{"formula": "CsAlSeS", "sg": "No. 40", "xc": "r2SCAN+D4", "remark": "doubtful: it includes the strain energy of another functional's geometry", "energy relative to the composition-weighted average of CsAlS2 and CsAlSe2 in their Ama2 forms [meV atom⁻¹]": -8.364}